r2SCAN meta-GGA gives the B2 ZrRu (110) surface (ZrRu-terminated, with ZrRu beneath) a tensile surface stress averaged over directions of 3.1 N/m.

r2SCAN+rVV10 predicts that the AgTe2Se4 (010) surface in P-1, No. 2 (terminated by a half-occupied layer of Te, with Se beneath) has a tensile surface stress averaged over directions of 0.6 N/m.

r2SCAN meta-GGA predicts that the (010) surface of La2CuSbS6 in P21/c (ending in 2 S over La) has a tensile surface stress averaged over directions of 0.5 N/m.

r2SCAN meta-GGA predicts that the Sc3ZnO (111) surface in Pm-3m, No. 221 (terminated by a half-occupied layer of O, with Sc3Zn beneath) has a tensile surface stress averaged over directions of 0.9 N/m.

r2SCAN meta-GGA predicts that the Y10NiAl3 (10-10) surface in P63/mmc, No. 194 (terminated by a half-occupied layer of Y, with Y beneath) has a tensile surface stress averaged over directions of 1.1 N/m.

r2SCAN meta-GGA predicts that a (010)-oriented surface of VO2(B) in C2/m, No. 12 (VO2-terminated, with VO2 beneath) has a tensile surface stress averaged over directions of 2.4 N/m.

r2SCAN meta-GGA predicts that the AgCu3F6 (20-1) surface in C2/m, No. 12 (terminated by 2 F, with F, pattern: 1 of 2 that end so beneath) has a tensile surface stress averaged over directions of 1.1 N/m.

r2SCAN meta-GGA predicts that the YCrB4 (211) surface in Pbam, No. 55 (YCrB4-terminated, with YCrB4 beneath) has a tensile surface stress averaged over directions of 1.5 N/m.

r2SCAN meta-GGA gives the (20-1) surface of Hf2Ta2C3 in C2/m (ending in Hf over C) a tensile surface stress averaged over directions of -1.2 N/m.

r2SCAN meta-GGA gives the Ca19In8N7 (110) surface in Fm-3m, No. 225 (terminated by 3 Ca (out of Ca7N2), with Ca4N2 (out of Ca7N2) and 2 In beneath) a tensile surface stress averaged over directions of 0.0 N/m.

r2SCAN meta-GGA predicts that the M-YTaO4 (010) surface in C2/c, No. 15 (terminated by 2 O, with Y beneath) has a tensile surface stress averaged over directions of 1.1 N/m.

r2SCAN meta-GGA predicts that the TbIr2Si2 (103) surface in I4/mmm, No. 139 (Ir-terminated, with Si beneath) has a tensile surface stress averaged over directions of 0.1 N/m.